DFT results

Formula; Space group; Theory; Result
ScPtP; No. 187; r²SCAN; conventional cell volume (Z = 1) 50.86 Å³
Li2MgMn3O8; No. 166; r²SCAN; "cell volume (hexagonal axes) 409.8 Å³; number of atoms in the cell 42"
ordered Cd0.4Hg0.6S0.2Te0.8; No. 8; MACE-MPA-0 (machine-learned potential); "unit cell volume 695.7 Å³; number of atoms in the cell 20"
Sc2NH; No. 156; GGA-PBEsol; "volume of the conventional unit cell 47.60 Å³; number of formula units Z 1"
Mg2Sn2As3; No. 160; PET-OMAD-S (machine-learned potential); "cell volume (hexagonal axes) 479.7 Å³; number of atoms in the cell 21"
LaNi6Al6; No. 71; r²SCAN; unit cell volume (Z = 2) 359.6 Å³
HfPd3; No. 221; LDA; "unit cell volume 60.28 Å³; number of atoms in the cell 4"
LuZnAlC2; No. 156; r²SCAN+rVV10; "cell volume V 61.05 Å³; number of formula units Z 1; volume per atom 12.21 Å³"
Cs2CdSn; No. 63; r²SCAN+rVV10; "conventional cell volume 718.6 Å³; number of formula units Z 4"
CuInSn; No. 107; PET-OMat-S (machine-learned potential); "unit cell volume 128.0 Å³; number of atoms in the cell 6"
Tl2PdAs4Se6S2; No. 12; r²SCAN+rVV10; "unit cell volume 795.3 Å³; number of atoms in the cell 30"
cubic perovskite CsCaF3; Pm-3m; LDA; "cell volume 85.38 Å³; number of atoms in the cell 5"